We ran r2SCAN+U on CuZnPdO4 in Imma and found that its unit-cell volume (Z = 4) is 304.9 Å³ and its volume per atom is 10.89 Å³. When tetragonal GaAl4N2P3 in I-4m2 is calculated with r2SCAN+D3(BJ), the volume of the unit cell (Z = 2) is 311.4 Å³. When Rb2CuAuH6 in I4/mmm is calculated with r2SCAN, the unit cell volume is 301.4 Å³ and the number of formula units Z is 2. We ran rVV10 on orthorhombic phosphorus trifluoride in Ama2 and found that its unit cell volume is 271.0 Å³ and its number of atoms in the cell is 16. When orthorhombic Nb3Ta2W3 in Immm is calculated with HSE06, the volume of the conventional unit cell is 272.6 Å³ and the number of formula units Z is 2. When TiSi2O6 in C2 is calculated with MACE-MPA-0 (machine-learned potential), the conventional cell volume (18 atoms) is 274.0 Å³. We ran PBEsol on orthorhombic TaNbN2 in Fdd2 and found that its unit cell volume is 668.5 Å³ and its number of formula units Z is 16. We ran PBE+D3(BJ) on Cd2Zr2P3Cl3 in C2/m and found that its unit cell volume (Z = 2) is 448.8 Å³.